First-principles data

Q: What does HSE06 give for C10H12Cl2N2 (space group P2_1/c)?
A: The computed lowest direct bandgap is 3.63 eV and the computed band gap with SOC is 3.62 eV.

Q: What does HSE06 give for Ba3SrMo2O9 (barium strontium molybdenum oxide) (space group P-3m1)?
A: The computed Eg is 1.03 eV.